shandite-type Pb<sub>2</sub>Pd<sub>3</sub>S<sub>2</sub>; r2SCAN meta-GGA; magnetic moment per atom: 0.00 μB per atom
cubic rubidium hexaiodotellurate(IV); r2SCAN meta-GGA; magnetic moment per atom: 0.00 μB per atom
hexagonal Hg<sub>3</sub>La (P6<sub>3</sub>/mmc, hexagonal); r2SCAN meta-GGA; magnetic moment per atom: 0.00 μB per atom
A15 Mo3Os (Pm-3n); r2SCAN meta-GGA; magnetic moment per atom: 0.00 μB per atom
monoclinic NbKB<sub>2</sub>O<sub>6</sub> (Cc, monoclinic); r2SCAN+rVV10; magnetic moment per atom: 0.00 μB per atom
orthorhombic Bi<sub>2</sub>GaNaRb<sub>2</sub> (Ibam, orthorhombic); r2SCAN+rVV10; magnetic moment per atom: 0.00 μB per atom
orthorhombic Cd<sub>2</sub>PbO<sub>4</sub> (Pbam, orthorhombic); r2SCAN meta-GGA; magnetic moment per atom: 0.00 μB per atom
trigonal SnSc<sub>4</sub>CN<sub>2</sub> (P3m1, trigonal); r2SCAN meta-GGA; magnetic moment per atom: 0.00 μB per atom
MnCo4Ga (P3m1); r2SCAN meta-GGA; magnetic moment per atom: 1.67 μB per atom
hexagonal ordered AuIn<sub>0.5</sub>Ga<sub>0.5</sub> (P6<sub>3</sub>/mmc, hexagonal); r2SCAN meta-GGA; magnetic moment per atom: 0.00 μB per atom
filled skutterudite Fe<sub>4</sub>CeAs<sub>12</sub>; r2SCAN meta-GGA; magnetic moment per atom: 0.00 μB per atom
orthorhombic BiYSe<sub>3</sub> (Pna2<sub>1</sub>, orthorhombic); r2SCAN+rVV10; magnetic moment per atom: 0.00 μB per atom
cubic Pd<sub>3</sub>Sb (Fm-3m, cubic); r2SCAN meta-GGA; magnetic moment per atom: 0.00 μB per atom
orthorhombic vanadia (Cmm2, orthorhombic); r2SCAN meta-GGA; magnetic moment per atom: 0.00 μB per atom
PdHfTe2 (P3m1); r2SCAN+rVV10; magnetic moment per atom: 0.00 μB per atom
monoclinic Ra<sub>5</sub>O<sub>3</sub>F<sub>6</sub> (Cm, monoclinic); r2SCAN+rVV10; magnetic moment per atom: 0.00 μB per atom
rhombohedral SnNiF<sub>6</sub> (R-3, rhombohedral); r2SCAN+U; magnetic moment per atom: 0.00 μB per atom
orthorhombic MoTi<sub>2</sub>B<sub>4</sub> (Imm2, orthorhombic); r2SCAN meta-GGA; magnetic moment per atom: 0.00 μB per atom
rhombohedral NbAl<sub>3</sub>O<sub>6</sub> (R3m, rhombohedral); r2SCAN meta-GGA; magnetic moment per atom: 0.00 μB per atom
monoclinic titanium(III) chloride (C2, monoclinic); r2SCAN+U+rVV10; magnetic moment per atom: 0.00 μB per atom
CdI2-type germanium ditelluride; r2SCAN+rVV10; magnetic moment per atom: 0.00 μB per atom
hexagonal Zn<sub>5</sub>Lu<sub>2</sub>K<sub>3</sub>Ge<sub>5</sub> (P-6m2, hexagonal); r2SCAN meta-GGA; magnetic moment per atom: 0.00 μB per atom
orthorhombic RhGaO<sub>3</sub> (Pna2<sub>1</sub>, orthorhombic); r2SCAN meta-GGA; magnetic moment per atom: 0.00 μB per atom
monoclinic Fe<sub>2</sub>YNaO<sub>6</sub> (P2<sub>1</sub>, monoclinic); r2SCAN+U; magnetic moment per atom: 0.00 μB per atom